First-principles data

## trigonal Sn3Ge2S10 (#164)
rVV10 results
lowest zone-centre optic mode frequency (negative when imaginary): 16.52 cm^-1

## SrLa2S2F4 (I4/mmm), +1% biaxial strain in the (001) plane
r²SCAN results
lowest zone-centre optic mode frequency (negative when imaginary): 71.97 cm^-1